Simulation summary

According to hybrid DFT (HSE06), Hf$_{2}$ZrRh in P4/mmm, no. 123 has an electronic density of states near the Fermi level (within about 0.2 eV) of 0.641 states/eV per atom.